Computed values

[r²SCAN] tetragonal Ta3V (space group P4/mmm): density of states within about 0.2 eV of the Fermi level = 1.498 states/eV per atom, mean Fermi velocity = 4.460 10⁵ m/s, Drude plasma energy (mean over directions) = 8.167 eV, Drude plasma energy (in the basal plane) = 8.135 eV, Drude plasma energy (along c) = 8.230 eV, resistivity times mean free path, ρλ (mean over directions) = 4.265 10⁻¹⁶ Ω m²
[r2SCAN, for the best-conducting or the mean polarisation] cubic NiSi2 (space group Fm-3m) (remark: above a zero of ε1 at 1.45 eV that is too damped to count): energy of the lowest plasmon for the best-conducting or the mean polarisation = 20.04 eV
[HLE16] AsPTe3 (space group P2/m) (remark: doubtful: the gap is so narrow that the bands may be inverted): hole mass (harmonic mean over directions) = 0.271 m_e
[r2SCAN+rVV10] Pd(100)/Cu2ZnGeTe4(001) (remark: this method failed a lab check: work of separation): work of separation = 2.61 J/m²
[SevenNet-0 (machine-learned potential)] monoclinic Ni3Pt4RuSi4 (space group Pm): volume = 13.2 Å³ per atom
[r2SCAN+rVV10] monoclinic BrHg4 (space group C2/m): states at the Fermi level = 0.23 per eV per atom
[r²SCAN] La8RuAl2 (space group C2/m): electrons per atom (filled shells, Al 3p) = 2.1, band centre from the Fermi level (filled shells, Al 3p) = -1.29 eV
[LDA] rhombohedral ClCsSe3 (space group R3m): calculated smallest direct gap = 1.049 eV
[r2SCAN with HSE06 band edges] Sr6TiO8 (space group Fm-3m), Li on Sr's site: unpaired electrons (charge +1) = 0.00, unpaired electrons (charge 0) = 1, unpaired electrons (charge -1) = 0.00
[r2SCAN+rVV10] triclinic C9H7BrO2 (space group P1): electron density of states mass = 4.9 m_e, effective density of conduction states at 300 K = 2.7e+20 per cm³, distance to the next conduction band = 0.61 eV, hole mass = 9.9 m_e, hole density of states mass = 8.8 m_e, effective density of valence states at 300 K = 6.5e+20 per cm³
[HSE06] ordered Sb2S0.5Te2.5, neutral antisite S on the Sb sublattice (S(Sb)) (site 3 of 4) in a sheet, 20-atom cell, chemical potentials of the pure elements (remark: doubtful: it includes the strain energy of another functional's geometry): formation energy = 1.33 eV
[r²SCAN] rhombohedral AlLaO3 (space group R-3c), diffusion of interstitial C, rhombohedral, -2 charge state: migration barrier (in all three dimensions) = 2.13 eV
[r2SCAN+rVV10] orthorhombic C4H12FNO4Os (space group Aem2), osmium-189 Mössbauer spectra: isomer shift against a source of ¹⁸⁹Ir (Os) = -3.40 mm/s
[PBEsol] PdP2O6 (space group Pmna), -1.5% uniaxial strain along [100]: energy relative to the unstrained cell = 1.026 meV/atom, uniaxial stress, positive in tension = -1.569 GPa
[r2SCAN and r2SCAN+rVV10] tetragonal AsOSbSr4 (space group I4mm): electronic permittivity = 6.89, ionic permittivity = 11.5, refractive index = 2.63, birefringence = 0.064, reflectance below the gap = 0.201, electronic polarisability = 32.0 Å³ per formula unit
[r2SCAN+U] cubic CoFe4O8Zn (space group F-43m): bulk modulus = 184 GPa